Simulation summary

| formula | space group | system | theory | remark | E_surf [J/m^2] |
|---|---|---|---|---|---|
| Ti6Al2C | P-3m1 | (10-10) surface | DFT (r2SCAN) | - | 1.93 |
| Cu3In | I4/mmm | (100) surface, 7.6 Å film | DFT (r2SCAN) | - | 1.28 |
| (10-10)-oriented hexagonal Fe3Al surface | P6_3/mmc | 8.8 Å thick film | hybrid DFT (HSE06) | doubtful: it includes the strain energy of another functional's geometry | 1.74 |
| (001)-oriented orthorhombic LiCaAs surface | Pnma | 15.7 Å thick film | DFT (LDA) | doubtful: it includes the strain energy of another functional's geometry | 0.92 |
| Ti4Ni4Si7 | I4/mmm | (501) surface, no spin | DFT (r2SCAN) | - | 2.02 |
| Ti5Pt3 | P63/mcm | (10-10) surface | DFT-PBEsol | - | 2.11 |
| (100)-oriented tetragonal MgHf2Ni2 surface | P4/mbm | 3.6 Å thick film | DFT (r2SCAN) | - | 2.02 |
| (311)-oriented cubic NaSrYWO6 surface | F-43m | - | DFT (r2SCAN) | perhaps lowered by a distortion | 1.23 |
| (230)-oriented orthorhombic Cu2CdSiSeS3 surface | Pmn2_1 | - | DFT (r2SCAN) | perhaps lowered by a distortion | 0.33 |
| (011)-oriented orthorhombic RaBrCl surface | Pnma | - | r²SCAN+rVV10 | - | 0.33 |
| TeClF5 | P1 | (2-11) surface | r²SCAN+rVV10 | - | 0.14 |
| (11-20)-oriented hexagonal RhAl3 surface | P6_3/mmc | 4.3 Å thick film | HISS | doubtful: it includes the strain energy of another functional's geometry | 1.56 |